Simulation summary

Calculations on a PtSe₂/In2Se3-tet van der Waals heterostructure with r2SCAN+rVV10 with HSE06 band edges (remark: this method failed a lab check: barrier for holes) yield a valence-band edge of In₂Se₃-tet above that of PtSe₂ of 0.341 eV.
Calculations on a HfSSe/WTeSe van der Waals heterostructure with r2SCAN+rVV10 with HSE06 band edges (remark: this method failed a lab check: barrier for holes) yield a valence-band edge of WTeSe above that of HfSSe of 0.764 eV.
Calculations on antimonene on BiOBr with r2SCAN+rVV10 with HSE06 band edges (remark: unreliable, as it has next to no gap; this method failed a lab check: barrier for holes) yield a valence-band edge of BiOBr above that of antimonene of -3.027 eV.
Calculations on a GaTe/HfSSe van der Waals heterostructure with r2SCAN+rVV10 with HSE06 band edges (remark: this method failed a lab check: barrier for holes) yield a valence-band edge of HfSSe above that of GaTe of -0.501 eV.
Calculations on a HgI₂/MoₓW₁₋ₓS₂ (x = 0.75) van der Waals heterostructure with r2SCAN+rVV10 with HSE06 band edges (remark: this method failed a lab check: barrier for holes) yield a valence-band edge of Mo₀.₇₅W₀.₂₅S₂ above that of HgI₂ of 0.296 eV.
Calculations on a GeI₂/BiITe van der Waals heterostructure with r2SCAN+rVV10 with HSE06 band edges (remark: this method failed a lab check: barrier for holes) yield a valence-band edge of BiITe above that of GeI₂ of 0.498 eV.
Calculations on a WSeS/WSe₂ van der Waals heterostructure with r2SCAN+rVV10 with HSE06 band edges (remark: this method failed a lab check: barrier for holes) yield a valence-band edge of WSe₂ above that of WSeS of 0.643 eV.
With r2SCAN+rVV10 with HSE06 band edges, we obtain for a SnSe₂/MoₓW₁₋ₓS₂ (x = 0.25) van der Waals heterostructure (remark: this method failed a lab check: barrier for holes) a valence-band edge of Mo₀.₂₅W₀.₇₅S₂ above that of SnSe₂ of 0.533 eV.
Calculations on a PbI₂/PtSSe van der Waals heterostructure with r2SCAN+rVV10 with HSE06 band edges (remark: this method failed a lab check: barrier for holes) yield a valence-band edge of PtSSe above that of PbI₂ of 0.786 eV.
With r2SCAN+rVV10 with HSE06 band edges, we obtain for a MoSeS/PtS₂ van der Waals heterostructure (remark: this method failed a lab check: barrier for holes) a valence-band edge of PtS₂ above that of MoSeS of -0.593 eV.
With r2SCAN+rVV10 with HSE06 band edges, we obtain for a WTe₂/HfS₂ van der Waals heterostructure (remark: unreliable, as it has next to no gap; this method failed a lab check: barrier for holes) a valence-band edge of HfS₂ above that of WTe₂ of -2.02 eV.
Calculations on a GaS/HfSSe van der Waals heterostructure with r2SCAN+rVV10 with HSE06 band edges (remark: this method failed a lab check: barrier for holes) yield a valence-band edge of HfSSe above that of GaS of 0.635 eV.
With r2SCAN+rVV10 with HSE06 band edges, we obtain for PtSSe on MoSTe (remark: this method failed a lab check: barrier for holes) a valence-band edge of MoSTe above that of PtSSe of 1.19 eV.
With r2SCAN+rVV10 with HSE06 band edges, we obtain for a PtTeSe/GaGeTe van der Waals heterostructure (remark: this method failed a lab check: barrier for holes) a valence-band edge of GaGeTe above that of PtTeSe of 0.143 eV.
With r2SCAN+rVV10 with HSE06 band edges, we obtain for a Mg(OH)₂/PtSeTe van der Waals heterostructure (remark: this method failed a lab check: barrier for holes) a valence-band edge of PtSeTe above that of Mg(OH)₂ of 0.927 eV.
Calculations on a MoSTe/MoTeS van der Waals heterostructure with r2SCAN+rVV10 with HSE06 band edges (remark: unreliable, as it has next to no gap; this method failed a lab check: barrier for holes) yield a valence-band edge of MoTeS above that of MoSTe of -1.13 eV.